{"formula": "Sn₂Au", "sg": "R3̄m", "xc": "r2SCAN", "remark": "metallic, and in good metals electrons carry most of the heat", "Wiedemann–Franz estimate of the electron thermal conductivity in PBEsol at room temperature [W m⁻¹ K⁻¹]": 47, "bulk modulus divided by modulus of rigidity": 5.37, "longitudinal sound velocity [km/s]": 3.05, "shear wave velocity [km/s]": 1.18, "Debye-averaged speed of sound [km/s]": 1.34, "θ_Debye [K]": 136, "amorphous limit of the lattice thermal conductivity [W m⁻¹ K⁻¹]": 0.35}
{"formula": "Ni4GeSi3", "sg": "P21/m", "case": "at 300 K", "xc": "r2SCAN", "remark": "metallic, and in good metals electrons carry most of the heat; the lattice part leaves out scattering by electrons, so may be too high", "Wiedemann–Franz estimate of the electron thermal conductivity in PBEsol at room temperature [W m⁻¹ K⁻¹]": 74, "phononic part of the thermal conductivity [W m⁻¹ K⁻¹]": 7.9, "lattice thermal conductivity without isotope scattering [W m⁻¹ K⁻¹]": 8.0, "polycrystalline lattice thermal conductivity (100 nm grain size) [W m⁻¹ K⁻¹]": 5.1, "lattice thermal diffusivity αL [mm²/s]": 2.6, "CV [MJ/(m³ K)]": 3.00, "anharmonic phonon line width in % of frequency (heat-capacity-weighted average)": 1.2}
{"formula": "Cu7Ag", "sg": "Fm-3m", "xc": "r2SCAN", "remark": "metallic, and in good metals electrons carry most of the heat", "electronic thermal conductivity from the Wiedemann–Franz law at room temperature [W m⁻¹ K⁻¹]": 340, "bulk modulus divided by modulus of rigidity": 3.39, "longitudinal sound velocity [km/s]": 4.75, "shear wave velocity [km/s]": 2.19, "Debye-averaged speed of sound [km/s]": 2.46, "θ_Debye [K]": 318, "amorphous limit of the lattice thermal conductivity [W m⁻¹ K⁻¹]": 0.96}
{"formula": "Zr2TiAl", "sg": "P4/mmm", "xc": "r2SCAN", "remark": "metallic, and in good metals electrons carry most of the heat", "electronic thermal conductivity from the Wiedemann–Franz law at room temperature [W m⁻¹ K⁻¹]": 13, "bulk modulus divided by modulus of rigidity": 2.03, "longitudinal sound velocity [km/s]": 5.38, "shear wave velocity [km/s]": 2.94, "Debye-averaged speed of sound [km/s]": 3.27, "θ_Debye [K]": 361, "amorphous limit of the lattice thermal conductivity [W m⁻¹ K⁻¹]": 0.86}
{"formula": "CoNbTa", "sg": "Fmmm", "xc": "r2SCAN", "remark": "metallic, and in good metals electrons carry most of the heat", "electronic thermal conductivity from the Wiedemann–Franz law at room temperature [W m⁻¹ K⁻¹]": 15, "bulk modulus divided by modulus of rigidity": 3.04, "longitudinal sound velocity [km/s]": 5.17, "shear wave velocity [km/s]": 2.47, "Debye-averaged speed of sound [km/s]": 2.78, "θ_Debye [K]": 333, "amorphous limit of the lattice thermal conductivity [W m⁻¹ K⁻¹]": 0.91}
{"formula": "Ag₂IrY₃", "sg": "P3̄m1", "xc": "r2SCAN", "remark": "metallic, and in good metals electrons carry most of the heat", "electronic thermal conductivity from the Wiedemann–Franz law at room temperature [W m⁻¹ K⁻¹]": 36, "bulk modulus divided by modulus of rigidity": 2.79, "longitudinal sound velocity [km/s]": 4.03, "shear wave velocity [km/s]": 1.98, "Debye-averaged speed of sound [km/s]": 2.23, "θ_Debye [K]": 236, "amorphous limit of the lattice thermal conductivity [W m⁻¹ K⁻¹]": 0.56}
{"formula": "HfIr5Al4", "sg": "P4/mmm", "xc": "r2SCAN", "remark": "metallic, and in good metals electrons carry most of the heat", "Wiedemann–Franz estimate of the electron thermal conductivity in PBEsol at room temperature [W m⁻¹ K⁻¹]": 130, "bulk modulus divided by modulus of rigidity": 1.90, "longitudinal sound velocity [km/s]": 5.36, "shear wave velocity [km/s]": 2.98, "Debye-averaged speed of sound [km/s]": 3.32, "θ_Debye [K]": 409, "amorphous limit of the lattice thermal conductivity [W m⁻¹ K⁻¹]": 1.1}
{"formula": "NbW3", "sg": "Fm-3m", "xc": "r2SCAN", "remark": "metallic, and in good metals electrons carry most of the heat", "electronic thermal conductivity from the Wiedemann–Franz law at room temperature [W m⁻¹ K⁻¹]": 160, "bulk modulus divided by modulus of rigidity": 2.25, "longitudinal sound velocity [km/s]": 5.26, "shear wave velocity [km/s]": 2.78, "Debye-averaged speed of sound [km/s]": 3.11, "θ_Debye [K]": 365, "amorphous limit of the lattice thermal conductivity [W m⁻¹ K⁻¹]": 0.94}